Calculated properties

CaCoNiSi2 (calcium cobalt nickel silicide) in I-4
functional: DFT (r2SCAN)
unit cell volume (40 atoms): 599.7 Å³

FeP3N6 in P-1
functional: r2SCAN+rVV10
unit cell volume: 434.8 Å³
number of formula units Z: 4

Tl2SnF6 (thallium tin fluoride) in P-3m1
functional: PET-MAD-S 1.6 (machine-learned potential)
unit cell volume: 151.0 Å³
number of formula units Z: 1

RbYbS2 (rubidium ytterbium sulfide) in P63/mmc
functional: MS2
unit cell volume (Z = 2): 208.3 Å³